Formula, Space group, Method, Remark, Result
HgK2Rb2Sb2, "R-3m, rhombohedral", r²SCAN+rVV10, -, "conventional cell volume (hexagonal axes, Z = 3) 953.8 Å³"
orthorhombic plumbous bromide, -, revPBE+D3, -, conventional cell volume (12 atoms) 362.0 Å³
W4ZrHf, "F-43m, cubic", r²SCAN, -, conventional cell volume 440.4 Å³; number of formula units Z 4; volume per atom 18.35 Å³
Al3InSb4, "Pmm2, orthorhombic", r²SCAN, -, conventional cell volume 246.1 Å³; number of formula units Z 1
NaO4Cl, I-42m, PBEsol, -, conventional cell volume 159.7 Å³; number of atoms in the cell 12
ZnCa4O5, "I4, tetragonal", SevenNet-l3i5+D3(BJ) (machine-learned potential), -, conventional cell volume (20 atoms) 260.5 Å³
Mn3V2PtC2, Cm, r²SCAN, doubtful, conventional cell volume (Z = 2) 179.4 Å³
TiNi2Li2O5, "Cm, monoclinic", r²SCAN+U, -, conventional cell volume 180.4 Å³; number of atoms in the cell 20
NbBiOF6, "Aem2, orthorhombic", r²SCANh, -, conventional cell volume 562.7 Å³; number of formula units Z 4
GaInZnTe2S2, "P1, triclinic", MACE-MPA-0 (machine-learned potential), -, conventional cell volume (7 atoms) 198.8 Å³
Cu2ZnSiS3Te, Cc, PBEsol, -, conventional cell volume (32 atoms) 627.5 Å³; volume per atom 19.61 Å³
OsCuF6, "P-1, triclinic", r²SCAN+U, -, conventional cell volume (8 atoms) 100.7 Å³; volume per atom 12.59 Å³
FeAs2, Pnnm, r²SCAN, -, conventional cell volume (Z = 2) 89.88 Å³; volume per atom 14.98 Å³
Mn2Mo4B, "Fd-3m, cubic", PBE, -, conventional cell volume 1501 Å³; number of atoms in the cell 112
TaHfZr2Ge4, "Pmmm, orthorhombic", PET-OMAD-S (machine-learned potential), -, conventional cell volume 143.8 Å³; number of formula units Z 1; volume per atom 17.97 Å³
CuAl, "P4/mmm, tetragonal", MACE-MPA-0 (machine-learned potential), -, conventional cell volume 26.88 Å³; number of formula units Z 1; volume per atom 13.44 Å³
Bi5PbLa8, "I-4, tetragonal", r²SCAN+rVV10, -, conventional cell volume (28 atoms) 961.0 Å³
Ag, Fm-3m, PBEsol, -, conventional cell volume (4 atoms) 66.48 Å³; volume per atom 16.62 Å³
ordered Ba0.5Sr0.5ZrO3, "R3m, rhombohedral", PBEsol, -, conventional cell volume (hexagonal axes) 431.6 Å³; number of atoms in the cell 30
SrRa2Cl6, "Immm, orthorhombic", r²SCAN+rVV10, -, conventional cell volume 584.8 Å³; number of formula units Z 2
Be2SnSiN4, I-4, AM05, -, conventional cell volume 154.0 Å³; number of atoms in the cell 16; volume per atom 9.627 Å³
SnPbNa2Cl6, "R3, rhombohedral", PBEsol+D3, -, conventional cell volume (hexagonal axes) 807.7 Å³; number of atoms in the cell 30
VZr3O, "Cmcm, orthorhombic", r²SCAN, -, conventional cell volume 345.8 Å³; number of atoms in the cell 20
EuNd3O4Cl4, "Pmm2, orthorhombic", r²SCAN, -, conventional cell volume (12 atoms) 220.9 Å³